Simulation summary

Zn<sub>2</sub>GeSiAs<sub>4</sub> [#82] by AMSET without the carriers' screening of phonons (r2SCAN's bands fitted to HSE06's, with spin-orbit coupling) => mobility of holes at 600 K by AMSET 146 cm²/(V s), Seebeck coefficient with 10¹⁹ holes per cm³ at 600 K by AMSET 366 μV/K, mobility of holes at 600 K by AMSET along the second-best axis 139 cm²/(V s), rate at which polar phonons scatter holes in the pure crystal at 600 K 23.6 per ps, share of polar phonons in the pure crystal's scattering of holes at 600 K 86 %, conductivity with 10¹⁹ holes per cm³ at 600 K by AMSET 142 S/cm